Simulation summary

- a-Hf18.18Si18.18O45.45N18.18, Ag_i center, average over defect sites, EF − E_VBM = 0 eV, fcc Ag reference: r²SCAN (remark: the same calculation in HSE06 failed its lab check in oxides; a learned potential made the glass) formation energy (charge +2) -0.40 eV, formation energy (charge +1) -0.36 eV, formation energy (charge 0) 2.30 eV, formation energy (charge -1) 4.95 eV
- trigonal BiSb2Te3 in P-3m1, trigonal: r2SCAN+rVV10 vibrational free energy (50 K) 14 meV/atom, vibrational free energy (100 K) 6 meV/atom, vibrational free energy (200 K) -27 meV/atom, vibrational free energy (298 K) -72 meV/atom, vibrational free energy (600 K) -255 meV/atom, vibrational free energy (1000 K) -558 meV/atom
- tetragonal CdRb2CsH5 in I4/mcm, tetragonal, Rb_i center, in equilibrium with the host's decomposition products: r2SCAN with HSE06 band edges formation energy with Fermi level at valence band top (charge +1) -0.46 eV, formation energy with Fermi level at valence band top (charge 0) 3.12 eV
- AgAlS2 in P3m1, -1% biaxial strain in the (10-10) plane: r²SCAN (remark: without LO-TO splitting) highest zone-center phonon 450 cm-1